DFT results

With MACE-MPA-0 (machine-learned potential), we obtain for tetragonal CoAuPb₄ in No. 97 a unit-cell volume of 292.4 Å³, a number of atoms in the cell of 12 and a volume per atom of 24.37 Å³.